Simulation summary

Pnma YAlO3(001) on Im-3m W(110) by r2SCAN+rVV10 (remark: this method missed its lab check) => out-of-plane static dielectric constant of the film 17.3